crystal & symmetry & case & functional & remark & result \\
\hline
La$_2$MgRuO$_6$ & R$\bar{3}$ & - & DFT (r2SCAN) & - & magnetic polarization J 0.19 T \\
zircon-type HfSiO$_4$ & - & vacancy-mediated N diffusion on the O sublattice, -1 charge state & CCSD(T) embedded in RPA+ & At the highest saddle the closed shell isn't the lowest electronic state; this method missed its lab check & [0 1 0] migration barrier 4.24 eV \\
ordered Sr$_{0.2}$Ca$_{0.8}$Te & I4/mmm & absolute temperature 300 K & r2SCAN+rVV10 & - & lattice contribution to the thermal conductivity 7.8 W/m·K; monoisotopic lattice thermal conductivity 8.0 W/m·K; κ$_{ph}$ with boundary scattering for 100 nm grains 4.3 W/m·K; lattice thermal diffusivity 6.4 mm²/s; volumetric heat capacity at constant volume 1.22 MJ/(m³ K); heat-capacity-weighted anharmonic linewidth (% of frequency) 1.4 \\
tetragonal MoGe$_2$ & - & -1.6% [001] uniaxial strain & SevenNet-0 (machine-learned potential) & - & min. optical phonon freq. at Γ (imag. as negative) 106.0 1/cm \\